Zr5Co2Ge [I4/mcm, no. 140]
functional: r2SCAN
energy above the convex hull: 123 meV per atom
atomization energy per atom: 5.56 eV per atom
D(EF): 0.98 per eV per atom
Sommerfeld constant without mass enhancement: 18.56 mJ/(mol K²)
mass per unit volume: 7.19 g/cm³

Sc2Mg2PtCuZn2 [P-4m2, no. 115]
functional: r2SCAN
energy above the convex hull: 35 meV per atom
atomization energy per atom: 3.51 eV per atom
D(EF): 0.53 per eV per atom
Sommerfeld constant without mass enhancement: 9.92 mJ/(mol K²)
mass per unit volume: 6.50 g/cm³
ΔEf with SOC: -0.504 eV per atom

Ti6RuZn5 [Cmmm]
functional: r2SCAN
energy above the convex hull: 42 meV per atom
atomization energy per atom: 3.80 eV per atom
D(EF): 0.21 per eV per atom
Sommerfeld constant without mass enhancement: 6.0 mJ/(mol K²)
mass per unit volume: 6.57 g/cm³

ThB4 [P4/mbm]
functional: r2SCAN
energy above the convex hull: 0.0 meV per atom
atomization energy per atom: 6.79 eV per atom
D(EF): 0.21 per eV per atom
Sommerfeld constant without mass enhancement: 2.45 mJ/(mol K²)
mass per unit volume: 8.42 g/cm³
ΔEf with SOC: -0.646 eV per atom
lab value: cohesive energy 6.38 eV per atom (tetragonal, atomization energy from thermochemical data at 298 K), density 8.45 g/cm³ (ThB4 type, theoretical, from lattice), formation enthalpy -52 kcal/mol, or -0.451 eV/atom (tetragonal, D1e type, 298 K)

Ni3TiTe4 [P-43m, no. 215]
functional: r2SCAN
energy above the convex hull: 93 meV per atom
atomization energy per atom: 3.81 eV per atom
D(EF): 0.79 per eV per atom
Sommerfeld constant without mass enhancement: 14.96 mJ/(mol K²)
mass per unit volume: 6.52 g/cm³
ΔEf with SOC: -0.338 eV per atom

YRuGeH [P4/nmm]
functional: r2SCAN
energy above the convex hull: 10 meV per atom
atomization energy per atom: 4.89 eV per atom
D(EF): 0.37 per eV per atom
Sommerfeld constant without mass enhancement: 3.48 mJ/(mol K²)
mass per unit volume: 7.22 g/cm³

Sc6AgZn5 [Cmmm, no. 65]
functional: r2SCAN
energy above the convex hull: 3 meV per atom
atomization energy per atom: 3.25 eV per atom
D(EF): 0.73 per eV per atom
Sommerfeld constant without mass enhancement: 20.8 mJ/(mol K²)
mass per unit volume: 5.20 g/cm³

Zr4PtGa3 [Pmm2, no. 25]
functional: r2SCAN
energy above the convex hull: 47 meV per atom
atomization energy per atom: 5.42 eV per atom
D(EF): 0.60 per eV per atom
Sommerfeld constant without mass enhancement: 11.20 mJ/(mol K²)
mass per unit volume: 8.26 g/cm³
ΔEf with SOC: -0.801 eV per atom